{"compound": "Pd8Al2Se", "space_group": "P4/mmm", "method": "r2SCAN", "mean interband ε″ (800–2500 nm)": 52}
{"compound": "Sc2TaIr9", "space_group": "P4/mmm", "method": "r2SCAN", "mean interband ε″ (800–2500 nm)": 44}
{"compound": "Y4SiTe2Se", "space_group": "#10", "method": "r2SCAN+rVV10", "mean interband ε″ (800–2500 nm)": 6.9}
{"compound": "Pd2Ag3Au2 intermetallic", "space_group": "#12", "method": "r2SCAN", "mean interband ε″ (800–2500 nm)": 23}
{"compound": "Rh3B2", "space_group": "Fdd2", "method": "r2SCAN", "mean interband ε″ (800–2500 nm)": 34}
{"compound": "TaV2Al4 intermetallic", "space_group": "#139", "method": "r2SCAN", "mean interband ε″ (800–2500 nm)": 24}
{"compound": "sodium ruthenium phosphide NaRu2P2", "space_group": "#139", "method": "r2SCAN", "mean interband ε″ (800–2500 nm)": 15}
{"compound": "TaSe2S", "space_group": "#63", "method": "r2SCAN+rVV10", "mean interband ε″ (800–2500 nm)": 10}
{"compound": "yttrium magnesium platinum germanide Y2MgPt4Ge3", "space_group": "#115", "method": "r2SCAN", "mean interband ε″ (800–2500 nm)": 30}
{"compound": "Cu2Au6Al", "space_group": "C2/m", "method": "r2SCAN", "mean interband ε″ (800–2500 nm)": 41}
{"compound": "MgPdIr2O6", "space_group": "Cmmm", "method": "r2SCAN", "mean interband ε″ (800–2500 nm)": 5.8}
{"compound": "Pd4Bi intermetallic", "space_group": "#74", "method": "r2SCAN", "mean interband ε″ (800–2500 nm)": 52}